Simulation summary

When CsMgInAs2 (C2/m, no. 12) is calculated with PET-MAD-S 1.6 (machine-learned potential), the unit cell volume (Z = 4) is 646.4 Å³. When Fe4O5 (Cmcm, no. 63) is calculated with MACE-MPA-0 (machine-learned potential), the unit cell volume is 385.5 Å³ and the number of formula units Z is 4. When HfTiNbN3 (P-3m1) is calculated with PET-OMAD-S (machine-learned potential), the unit cell volume is 124.9 Å³ and the number of atoms in the cell is 12. When GaBr2F (Pnna, no. 52) is calculated with r2SCAN+rVV10, the unit cell volume is 454.7 Å³, the number of atoms in the cell is 16 and the volume per atom is 28.42 Å³. When CsAg5Te3 (P42/mnm, no. 136) is calculated with PBEsol, the unit cell volume is 943.6 Å³ and the number of formula units Z is 4. When MgPdTe4 (P21/c, no. 14) is calculated with PET-MAD-S 1.6 (machine-learned potential), the unit cell volume (12 atoms) is 329.4 Å³. When In13P11S3 (Cc) is calculated with r2SCAN+rVV10, the unit cell volume (Z = 4) is 2794 Å³. When RbNa2Cu3P2 (R-3m, no. 166) is calculated with PET-OMAD-S (machine-learned potential), the unit cell volume (hexagonal axes) is 472.9 Å³ and the number of atoms in the cell is 24. When Rb2LiCuMg2Te4 (C222) is calculated with r2SCAN+rVV10, the unit cell volume is 607.8 Å³ and the number of formula units Z is 2. We ran r²SCAN on La2NSeF (P21/m, no. 11) and found that its unit cell volume (Z = 2) is 220.5 Å³. When Ge10Sn3SiC2 (Cm, no. 8) is calculated with PBEsol, the unit cell volume is 686.0 Å³ and the number of formula units Z is 2. We ran LDA on HfTi5N6 (C2/m, no. 12) and found that its unit cell volume (24 atoms) is 227.7 Å³ and its volume per atom is 9.489 Å³. We ran HSE06+D3 on TlIn3O3(OH)5F (Pmn21, no. 31) and found that its unit cell volume is 359.3 Å³ and its number of formula units Z is 2. When BaNiO3-type BaZrSe3 is calculated with PBEsol, the unit cell volume is 279.9 Å³ and the number of atoms in the cell is 10. We ran PET-OMAD-S+D3(BJ) (machine-learned potential) on MgBeZn4Se2Te4 (Cm, no. 8) and found that its unit cell volume (Z = 2) is 592.3 Å³. When PbMnTeO6 (P312, no. 149) is calculated with r2SCAN+rVV10, the unit cell volume (Z = 1) is 120.9 Å³.